1. Ca5Pb6Bi4Te18 (space group C2/m, #12): r2SCAN+rVV10 cell volume (66 atoms) 2251 Å³
2. SrRhO3 (space group Imma, #74): r2SCAN cell volume (Z = 4) 243.7 Å³, volume per atom 12.18 Å³
3. Ru2TaSi (space group Fm-3m): r2SCAN cell volume (Z = 4) 227.7 Å³, volume per atom 14.23 Å³
4. Na2Ti4O9 (space group P-3c1, #165): r2SCAN cell volume (30 atoms) 341.7 Å³, volume per atom 11.39 Å³